DFT results

tetragonal Pd4Cu3Zn [I4/mmm, #139] was studied in r2SCAN, where its Fermi-level DOS projected onto Pd 4d orbitals (per eV per Pd atom) equals 0.15, its Fermi-level DOS projected onto Cu 3d orbitals (per eV per Cu atom) equals 0.15 and its Fermi-level DOS projected onto Zn 3d orbitals (per eV per Zn atom) equals 0.007.
A neutral Rh vacancy in Nb6MnRh [Pm-3] (32-atom cell) was studied in OFR2, where its electronic density of states near the Fermi level (within about 0.4 eV) equals 1.052 states/eV per atom.
rhombohedral Ba4CoNb3O12 [R-3m, #166] was studied in r2SCAN, where its theoretical band gap equals 0.00 eV.
monoclinic TaPd2Cu2 [C2/m, #12] was studied in r2SCAN, where its ε2 at 0.5 eV excluding the intraband (Drude) term equals 16, its ε2 at 0.75 eV excluding the intraband (Drude) term equals 17, its ε2 at 1 eV excluding the intraband (Drude) term equals 31, its ε2 at 1.25 eV excluding the intraband (Drude) term equals 31, its ε2 at 1.5 eV excluding the intraband (Drude) term equals 35 and its ε2 at 2 eV excluding the intraband (Drude) term equals 25.
Within r2SCAN, monoclinic TiNbNi2 [Pm, #6] (non-spin-polarized) is found to have a density of 7.89 g cm⁻³ and a N(EF) of 0.939 per eV per atom.
Within SevenNet-l3i5 (machine-learned potential), rhombohedral LuAuF6 [R-3, #148] (remark: doubtful: it relaxed to a cell whose proportions differ from the given one's by over 8%) is found to have a lowest optical phonon frequency at Γ (imaginary shown as negative) of -108.2 cm^-1.
Within r2SCAN, Ag2In [I4/mmm] is found to have an ε2 at 3 eV excluding the intraband (Drude) term of 9.7 and an ε2 at 5 eV excluding the intraband (Drude) term of 2.6.
Within HSE06 + SOC, rhombohedral HgGaSbTe [R3m, #160] is found to have an intrinsic a-axis thermopower at 300 K of -60 uV/K, an intrinsic a-axis thermopower at 600 K of -64 uV/K, an intrinsic a-axis thermopower at 900 K of -72 uV/K, an intrinsic c-axis thermopower at 300 K of -63 uV/K, an intrinsic c-axis thermopower at 600 K of -67 uV/K and an intrinsic c-axis thermopower at 900 K of -54 uV/K.
Within r2SCAN, orthorhombic Sr3(PO4)2 [Cmce, #64] is found to have a VB1–VB2 splitting of 0.00 eV.
Within r2SCAN+U, hexagonal BaFe4O7 [P63/m, #176] (600 K) is found to have a lattice contribution to the thermal conductivity parallel to a of 2.4 W/mK, a lattice thermal conductivity along the b axis of 2.4 W/mK and a phonon thermal conductivity parallel to c of 2.1 W/mK.
Within r2SCAN+rVV10, V2B3(010) deposited on Sr3SiO5(101) (remark: this method failed a lab check: work of separation) is found to have an ideal work of separation of 1.86 J/m².
Within r2SCAN, orthorhombic Rh6In5Al [Cmmm, #65] is found to have a mean Bader charge on rhodium atoms of -0.88 e, a mean Bader charge on indium atoms of 0.69 e and a mean Bader charge on aluminum atoms of 1.81 e.